First-principles data

| crystal | space group | case | method | remark | result |
|---|---|---|---|---|---|
| Ge₂SiS₄ | P2₁/c | Si self-interstitial, in the growth environment that most promotes this defect | r²SCAN+rVV10 with HSE06 band edges | further charges may be stable | formation energy with Fermi level at valence band top (charge +2) -0.45 eV; formation energy with Fermi level at valence band top (charge +1) 1.26 eV; formation energy with Fermi level at valence band top (charge 0) 2.53 eV; formation energy with Fermi level at valence band top (charge -1) 4.49 eV; formation energy with Fermi level at valence band top (charge -2) 6.16 eV |
| ScGa7N8 | Cm | Ga vacancy, site 4b at 0.34 0.25 0.17, in the growth that favours it most | r²SCAN with HSE06 band edges | further charges may be stable | formation energy with Fermi level at valence band top (charge +3) 3.46 eV; formation energy with Fermi level at valence band top (charge +2) 4.80 eV; formation energy with Fermi level at valence band top (charge +1) 5.96 eV; formation energy with Fermi level at valence band top (charge 0) 7.11 eV; formation energy with Fermi level at valence band top (charge -1) 8.73 eV; formation energy with Fermi level at valence band top (charge -2) 10.68 eV |
| CuAu-ordered GaAs₀.₅P₀.₅ | - | As vacancy, in the growth environment that most promotes this defect | r²SCAN with HSE06 band edges | - | formation energy with Fermi level at valence band top (charge +3) 1.99 eV; formation energy with Fermi level at valence band top (charge +2) 1.99 eV; formation energy with Fermi level at valence band top (charge +1) 1.80 eV; formation energy with Fermi level at valence band top (charge 0) 2.67 eV; formation energy with Fermi level at valence band top (charge -1) 3.20 eV; formation energy with Fermi level at valence band top (charge -2) 5.01 eV |
| PdZnF₆ | R3̄ | antisite Pd on the Zn sublattice, in the growth environment that most promotes this defect | r²SCAN with HSE06 band edges | further charges may be stable | formation energy with Fermi level at valence band top (charge +2) -2.79 eV; formation energy with Fermi level at valence band top (charge +1) -1.79 eV; formation energy with Fermi level at valence band top (charge 0) 0.06 eV |
| CsLiHgTe2 | I-4m2 | F on Te's site, in the growth that favours it most | r²SCAN+rVV10 with HSE06 band edges | further charges may be stable | formation energy with Fermi level at valence band top (charge +1) 0.72 eV; formation energy with Fermi level at valence band top (charge -1) 3.29 eV |
| barium dioxide | C2/c | S incorporated on the O sublattice, host decomposition products as atomic reservoirs | r²SCAN with HSE06 band edges | further charges may be stable | formation energy with Fermi level at valence band top (charge +1) 5.95 eV; formation energy with Fermi level at valence band top (charge 0) 7.38 eV |
| sodium monosilicide | C2/c | Si vacancy, Wyckoff position 8f (0.06, 0.2, 0.69), at the chemical potential limit most favorable to the defect | r²SCAN with HSE06 band edges | - | formation energy with Fermi level at valence band top (charge +2) 0.33 eV; formation energy with Fermi level at valence band top (charge +1) 0.50 eV; formation energy with Fermi level at valence band top (charge 0) 1.12 eV; formation energy with Fermi level at valence band top (charge -1) 2.58 eV; formation energy with Fermi level at valence band top (charge -2) 4.33 eV |
| TeSe | P1 | H interstitial, in the growth environment that most promotes this defect | r²SCAN+rVV10 with HSE06 band edges | - | formation energy with Fermi level at valence band top (charge +1) 0.92 eV; formation energy with Fermi level at valence band top (charge 0) 1.91 eV; formation energy with Fermi level at valence band top (charge -1) 2.40 eV |
| MoWSeS₃ | P3m1 | Se vacancy, Wyckoff 1a (0, 0, 0.81), at the chemical potential limit that most favors the defect | r²SCAN+rVV10 with HSE06 band edges | - | formation energy with Fermi level at valence band top (charge 0) 1.48 eV; formation energy with Fermi level at valence band top (charge -1) 2.69 eV |
| orpiment (arsenious sulfide) | - | Se incorporated on the As sublattice, 4e site at (0.1, 0.31, 0.23), most favorable growth conditions for the defect | r²SCAN+rVV10 with HSE06 band edges | - | formation energy with Fermi level at valence band top (charge +1) -0.10 eV; formation energy with Fermi level at valence band top (charge 0) 1.10 eV; formation energy with Fermi level at valence band top (charge -1) 2.56 eV |
| Pt2SnS6 | C2/m | interstitial H, in the growth that favours it most | r²SCAN+rVV10 with HSE06 band edges | - | formation energy with Fermi level at valence band top (charge +1) 0.19 eV; formation energy with Fermi level at valence band top (charge 0) 1.43 eV; formation energy with Fermi level at valence band top (charge -1) 2.77 eV |
| BaAl2O(BO3)2 | R32 | Be on B's site, in the growth that favours it most | r²SCAN with HSE06 band edges | further charges may be stable | formation energy with Fermi level at valence band top (charge 0) 2.03 eV; formation energy with Fermi level at valence band top (charge -1) 4.22 eV |